When WCoSi [Pnma] is calculated with DFT-r2SCAN, the asymptotic Curie temperature is 30 K.

We ran DFT-r2SCAN on Sc6Cu2Sn [Immm] and found that its asymptotic Curie temperature is 7.0 K.